Calculated properties

compound	symmetry	theory	strongest infrared line [cm-1]	strongest infrared line's intensity [km/mol]	total infrared intensity [km/mol]	highest polar longitudinal frequency [cm-1]
monoclinic KSe$_{3}$	C2	r2SCAN+rVV10 and r2SCAN	149	59.6	276	261
tetragonal PtSr$_{2}$O$_{4}$	I4$_{1}$/acd	DFT-r2SCAN	633	2047	4573	707
perovskite CrTlO$_{3}$	-	r2SCAN+U and HSE06	422	748	4305	662
lizardite (Mg$_{3}$Si$_{2}$O$_{9}$H$_{4}$)	P31m	r2SCAN+rVV10 and r2SCAN	434	2605	10247	3851
PbZrO3	Cm	DFT-r2SCAN	215	1046	6893	760
SrAg2F8	I422	DFT-r2SCAN	578	638	1836	631
orthorhombic CaSr$_{2}$S$_{3}$	Immm	r2SCAN+rVV10 and r2SCAN	200	529	2281	317
monoclinic Nd$_{5}$O$_{10}$Te$_{2}$Cl$_{3}$	C2/m	DFT-r2SCAN	310	2484	13061	880